HISS gives In5AlN6 (P3m1) a unit-cell volume of 171.7 Å³ and a number of atoms in the cell of 12.

DFT (r2SCAN) predicts that LaRh2NiB (P4/mmm) has a cell volume V (5 atoms) of 74.14 Å³ and a volume per atom of 14.83 Å³.

DFT-PBEsol predicts that Sr3In2O5Te (P4/mmm) has a cell volume (11 atoms) of 196.7 Å³.

DFT (r2SCAN) predicts that Pt7Cu (Fm-3m) has a conventional cell volume (32 atoms) of 475.8 Å³.

DFT (r2SCAN) gives BaSrMnTeO6 (F-43m) (remark: not the ground state) a volume of the unit cell of 538.6 Å³ and a number of formula units Z of 4.

DFT (r2SCAN) gives Li9(CN2)4(N3) (I-4) a volume of the unit cell of 592.3 Å³ and a number of atoms in the cell of 48.

MACE-MPA-0 (machine-learned potential) gives SrAuSn (P6_3/mmc) a conventional cell volume of 170.6 Å³ and a number of atoms in the cell of 6.

DFT (LDA) gives PbHgS2 (R3m) a unit cell volume (hexagonal axes) of 345.9 Å³ and a number of formula units Z of 3.

DFT-PBEsol predicts that ZnSe (zinc selenide) has a unit-cell volume of 179.2 Å³ and a number of formula units Z of 4.

MACE-MPA-0 (machine-learned potential) predicts that RhRu6 (C2/m) has a volume of the unit cell (14 atoms) of 196.8 Å³.

DFT (r2SCAN) predicts that NbMo2N3 (Pmn2_1) has a unit cell volume (Z = 2) of 124.1 Å³.

DFT-PBEsol gives YLu3Zn2In2 (I4mm) a volume of the unit cell of 357.9 Å³ and a number of atoms in the cell of 16.

r2SCAN+rVV10 gives LaNd6BiO12 (R-3) a unit-cell volume (hexagonal axes, Z = 3) of 1036 Å³.

DFT-PBE gives AlBAs2 (R3m) a unit-cell volume (hexagonal axes) of 224.5 Å³, a number of atoms in the cell of 12 and a volume per atom of 18.71 Å³.

SevenNet-l3i5 (machine-learned potential) predicts that ordered In0.6Ga0.4N (I-4m2) has a cell volume (20 atoms) of 285.9 Å³.

DFT-PBEsol gives ZrHfCN (P4/mmm) a unit cell volume of 48.18 Å³, a number of formula units Z of 1 and a volume per atom of 12.04 Å³.

BLYP gives ZrRu2Zn (P4/mmm) a unit cell volume (Z = 1) of 65.25 Å³ and a volume per atom of 16.31 Å³.

r2SCAN+U gives BeCoSiO4 (I-4) a volume of the conventional unit cell of 143.8 Å³ and a number of atoms in the cell of 14.

DFT-PBEsol predicts that YZn2Ga2 (I4/mmm) has a volume of the conventional unit cell of 175.5 Å³ and a number of atoms in the cell of 10.

DFT (r2SCAN) gives niningerite (magnesium sulfide) a cell volume V (8 atoms) of 140.9 Å³.

DFT-PBEsol gives Ca6CrSO7 (F-43m) a cell volume of 890.5 Å³, a number of formula units Z of 4 and a volume per atom of 14.84 Å³.

PET-OMat-S (machine-learned potential) gives CoAuCuIn (F-43m) a volume of the conventional unit cell of 243.3 Å³ and a number of formula units Z of 4.

DFT (r2SCAN) predicts that Tb(OH)3 (terbium hydroxide) (P6_3/m) has a cell volume V (14 atoms) of 177.1 Å³.

MACE-MPA-0 (machine-learned potential) gives Ti6P2O (C2/m) a unit cell volume of 246.9 Å³ and a number of formula units Z of 2.